Simulation summary

Formula	Functional	Remark	Highest-frequency Γ mode without LO–TO splitting [cm^-1]
α-TiCr2	HISS	without LO-TO splitting	404